zirconium gold antimonide (ZrAuSb) in Pnma; PBEsol; density: 10.87 g/cm³; mean distance to the nearest neighbour: 2.811 Å; lattice constant a: 6.731 Å; lattice constant b: 4.042 Å; lattice constant c: 9.212 Å; mean distance from the Au site to its 4 nearest neighbours: 2.776 Å
Sr-Ca-Mg compound Sr<sub>2</sub>Ca<sub>3</sub>Mg in Cmmm; r2SCAN; mean interband ε2 from 800 to 2500 nm: 24
Mn2O(PO4) in C2/c; r2SCAN+U; gap slope with pressure: -9.4 meV/GPa; calculated gap slope with log volume: 1.23 eV; log moment slope with log volume: 0.20; hydrostatic bulk modulus: 131 GPa
cesium silver titanium sulfide (Cs<sub>2</sub>Ag<sub>2</sub>TiS<sub>4</sub>) in P4<sub>2</sub>/mcm; r2SCAN+rVV10; nearest neighbours (Ti–S): 2.29 Å; nearest neighbours (Ag–S): 2.55 Å; nearest neighbours (Cs–S): 3.57 Å
lanthanum scandium germanide (La<sub>5</sub>Sc<sub>4</sub>Ge<sub>4</sub>) in I4/m; r2SCAN; mean Bader charge (La): 1.05 e; mean Bader charge (Sc): 1.00 e; mean Bader charge (Ge): -2.19 e
baddeleyite-type hafnia, Sc<sub>Hf</sub>–V<sub>O</sub>; r2SCAN (remark: at or just beyond a band edge in HSE06); transition level above valence band (-2/-3): 4.95 eV
Ag<sub>5</sub>Cl<sub>5</sub>F<sub>2</sub> in C2/m; r2SCAN; plasma frequency: 1.69 eV; rms Fermi velocity: 2.54 ×10⁵ m/s; resistivity times mean free path: 48.9 ×10⁻¹⁶ Ω m²; lowest plasma frequency: 0.05 eV; highest plasma frequency: 2.89 eV; resistivity times mean free path along best axis: 17.6 ×10⁻¹⁶ Ω m²
Lu-Rh-Sn compound LuRhSn in P-62m, (10-10) surface, 19.5 Å film; HSE06; density of states within about 0.2 eV of the Fermi level: 0.475 states/eV per atom
Ca-Pt-Ga compound Ca<sub>3</sub>Pt<sub>2</sub>Ga<sub>9</sub> in Immm; r2SCAN; resistivity times mean free path along worst axis: 38.5 ×10⁻¹⁶ Ω m²
SrSnOSe in Pnma; r2SCAN+rVV10 shifted to the HSE06 gap; refractive index at long wavelengths: 2.55; electronic permittivity: 6.51; refractive index at 589 nm: 2.87; birefringence at long wavelengths: 0.252; birefringence at 589 nm: 0.310; onset of direct absorption at 1 per μm: 2.31 eV
Ba-Sr-Sn compound BaSrSn<sub>6</sub> in R-3m; r2SCAN; permittivity at 633 nm (ε1): -9.4; permittivity at 633 nm (ε2): 25
Ga0.889In0.111Sb in F-43m, random alloy; r2SCAN+rVV10; mixing energy: 5.7 meV/atom; interaction parameter: 0.116 eV per shared site; density: 5.61 g/cm³; volume above Vegard's law: 0.0 %